Mg$_2$TiAu$_3$(110) slab (P4/mmm), 8.9-Å-thick slab | r2SCAN | ⟨d$_{NN}$⟩: 2.757 angstrom | geometric slab thickness excluding atomic radii: 6.931 angstrom | shortest interatomic distance: 2.726 angstrom
AgSn$_2$Sb (R$\bar{3}$m) | r²SCAN+rVV10 | Re ε$_r$ at 633 nm wavelength: -27 | Im(ε) at 633 nm: 25
Ca2Ni2Ga (Immm) | r2SCAN | reflectance (λ = 450 nm): 46 % | reflectance (λ = 550 nm): 57 % | reflectance (λ = 633 nm): 56 % | reflectance (λ = 650 nm): 56 %
Na$_4$Dy$_3$ScTe$_8$ (R$\bar{3}$m) | r²SCAN+rVV10 (remark: 4f levels left out) | theoretical energy band gap: 1.3 eV
Mo$_6$Ag(010) slab (Fmmm), 8.8-Å-thick slab | r2SCAN | ⟨d$_{NN}$⟩: 2.639 angstrom | geometric slab thickness excluding atomic radii: 6.899 angstrom | shortest interatomic distance: 2.511 angstrom
LaMgPt$_4$Ga$_2$ (R$\bar{3}$m) | r2SCAN | perceptual lightness L*: 84 | CIE a*: 0.00 | CIELAB b*: 11 | CIE 1976 a,b chroma: 11
BaY$_4$Au$_5$ (P4/mmm) | r2SCAN (remark: metallic, and in good metals electrons carry most of the heat) | K/G: 2.81 | speed of longitudinal sound waves: 3.40 km/s | sound velocity v$_T$ (shear mode): 1.67 km/s | Debye-averaged speed of sound: 1.87 km/s | T$_{Debye}$: 192 K | minimum lattice thermal conductivity: 0.44 W m-1 K-1
germanium-I, (O$_{i}$–P$_{Ge}$) defect complex | r2SCAN | pair binding energy (positive = bound) for P$_{Ge}^{+}$ + O$_{i}^{0}$ → (P$_{Ge}$–O$_{i}$)$^{+}$: 0.48 eV
Cr$_2$(PO$_4$)$_3$ (R$\bar{3}$c) | r²SCAN+U | site-projected magnetic moment of Cr: 1.72 Bohr magnetons
Cs$_3$RbAg$_2$Bi$_2$ (Pm) | r2SCAN (remark: without LO-TO splitting) | highest phonon wavenumber at q = 0 (without LO–TO splitting): 163 1/cm
LaV0.5Fe0.5O3 (P21/c), random alloy | HSE06 | theoretical energy band gap: 2.1 eV
WO(P2O7) (C2/m) | r²SCAN and r²SCAN+rVV10 | highest infrared-active longitudinal optical mode frequency: 1373 1/cm
NbZn2 (Immm), on the lattice of NbPd2 | HSE06 | theoretical energy band gap: 0.0 eV
W$_3$VSi$_4$ (Pmmm) | PBEsol | DOS near E$_F$ (about ±0.2 eV): 0.617 states/eV per atom
V$_3$B$_2$/CdTe(110) interface | r²SCAN with HSE06 band edges (remark: this method failed its lab check) | barrier height Φ$_{Bn}$: 0.06 eV | barrier height Φ$_{Bp}$: 1.18 eV
MnPSe$_4$ (C2/m) | r²SCAN+rVV10 | elastic modulus c$_{11}$: 34.7 GPa | elastic modulus c$_{12}$: 14.7 GPa | elastic modulus c$_{13}$: 17.8 GPa | elastic modulus c$_{22}$: 123 GPa | elastic modulus c$_{23}$: 32.1 GPa | elastic modulus c$_{33}$: 142 GPa
K2TaBiO6 (Fm-3m) | HSE06 | lowest optical-branch frequency at the BZ center (negative for an imaginary mode): 112.7 1/cm
BaFeSbO$_6$ (P312), in the BaRuSbO$_6$ lattice | HSE06+BSE | binding energy E$_{bind}$ of the lowest momentum-direct exciton: 1.085 eV | optical gap (lowest bright exciton): 1.799 eV
YTiTaIr$_2$ (I$\bar{4}$m2) | r2SCAN | position of the reflectivity dip: 400 nm | dip reflectance: 39 %
Sr$_3$As$_2$S$_6$ (R3c) | optB86b-vdW | crystallographic density D$_x$: 3.69 g cm⁻³ | energy above the convex hull of competing phases: 24 meV per atom
Cs$_6$CrAs$_4$ (P6$_3$mc) | r²SCAN+rVV10 | Cr-site V$_{zz}$: 0.57 ×10²¹ V/m² | asymmetry parameter η of the Cr EFG tensor: 0.00 | magnitude of e²qQ/h at the Cr site: 2.07 MHz | highest nuclear quadrupole resonance frequency of chromium: 1.03 MHz
Ba$_3$CaSn$_2$O$_9$ (P$\bar{3}$m1), -1% (10$\bar{1}$0) biaxial strain | MACE-MPA-0 (machine-learned potential) | atomic volume: 16 Å^3/atom
Nb$_5$Mo$_4$Cu (P4/mmm) | r2SCAN | NN Nb–Cu separation: 2.72 angstrom | NN Nb–Mo separation: 2.75 angstrom
ZnHf$_4$Se$_8$ (P3m1) | r²SCAN+rVV10 | enthalpy of formation: -1.4 eV per atom